Cs3Ag3AsP (space group R3m) by PET-OMat-S+D3(BJ) (machine-learned potential) → unit cell volume (hexagonal axes, 24 atoms) 765.2 Å³
SnZrBa$_2$O$_6$ (space group Fm-3m, cubic) by DFT-PBE → unit cell volume 596.4 Å³, number of formula units Z 4, volume per atom 14.91 Å³
lithium metaaluminate (space group P6$_3$mc, hexagonal) by DFT-HSE06 → unit cell volume 64.64 Å³, number of atoms in the cell 8, volume per atom 8.080 Å³
BiAu$_3$ (space group I4/mmm, tetragonal) by DFT-r2SCAN → unit cell volume (8 atoms) 163.6 Å³
KNi2Se2 (space group I4/mmm) by DFT-PBE → unit cell volume 206.1 Å³, number of atoms in the cell 10, volume per atom 20.61 Å³
Au$_2$PtSb$_6$ (space group P-31m, trigonal) by r2SCAN+rVV10 → unit cell volume (Z = 1) 228.8 Å³
Au$_2$GeMoO$_6$ (space group P-1, triclinic) by DFT-r2SCAN → unit cell volume 582.8 Å³, number of formula units Z 4, volume per atom 14.57 Å³
AlWS$_4$ (space group C2/m, monoclinic) by SevenNet-0 (machine-learned potential) → unit cell volume 476.7 Å³, number of atoms in the cell 24
Al$_4$NiSc$_2$Si$_2$ (space group I4/mmm, tetragonal) by DFT-r2SCAN → unit cell volume (18 atoms) 295.9 Å³, volume per atom 16.44 Å³
MgAg$_2$C$_2$O$_6$ (space group P-1, triclinic) by SevenNet-l3i5 (machine-learned potential) → unit cell volume (Z = 1) 127.4 Å³, volume per atom 11.58 Å³
Mg3TiIr4 (space group P4/mmm) by DFT-r2SCAN → unit cell volume 117.1 Å³, number of formula units Z 1
PaPt6In (space group P4/mmm) by DFT-r2SCAN → unit cell volume (8 atoms) 136.5 Å³, volume per atom 17.06 Å³
Mn3V2Si3O12 (space group P-1) by r2SCAN+U → unit cell volume (80 atoms) 831.2 Å³
Sn$_4$Au$_2$HfCa (space group P4/mmm, tetragonal) by DFT-PBEsol → unit cell volume 174.3 Å³, number of formula units Z 1, volume per atom 21.78 Å³
Pb$_5$STe$_2$Se$_2$ (space group Imm2, orthorhombic) by DFT-HSE06 → unit cell volume 619.2 Å³, number of formula units Z 2
AuAg$_2$Ti (space group Fmmm, orthorhombic) by DFT-PBEsol (remark: doubtful: it relaxed to a cell whose proportions differ from the given one's by over 8%) → unit cell volume (Z = 4) 262.4 Å³